First-principles data

compound & symmetry & functional & result \\
\hline
Rb2Np3O8(TeO3)2 & #2 & r2SCAN & electron mass (at 12° from [1−1−1]) 7.5 m_e; electron mass (at 18° from the normal to the bc plane) 15 m_e \\
C4H10Cl4HfSe2 & #4 & r²SCAN+rVV10 & electron mass (along b) 16 m_e \\
Nb3SeI3Br3Cl & P3m1 & r²SCAN+rVV10 & electron mass (in the ab plane) 4.7 m_e; electron mass (along c) 1.1 m_e \\
RbAgCu2Br4 & I222 & r²SCAN+rVV10 & electron mass (along a) 0.35 m_e; electron mass (along b) 0.54 m_e; electron mass (along c) 0.59 m_e \\
YAlS3 & #40 & r²SCAN+rVV10 & electron mass (along a) 0.31 m_e; electron mass (along c) 1.7 m_e; electron mass (along b) 3.7 m_e \\
Na2UPu2Se6 & #12 & r²SCAN+rVV10 & electron mass (along b) 4.7 m_e; electron mass (at 5° from a) 7.1 m_e; electron mass (at 5° from the normal to the ab plane) 37 m_e \\
C16H20Cl2FeMnN6O2 & #2 & r²SCAN+rVV10 & electron mass (at 5° from b) 0.76 m_e; electron mass (at 8° from a) 8.4 m_e \\
C12H12CdI2N2 & #15 & r²SCAN+rVV10 & electron mass (along c) 2.1 m_e \\